First-principles data

VNb2TaN4 (space group No. 25); r2SCAN; distance from vanadium to the furthest atom in its first coordination sphere 2.168 Å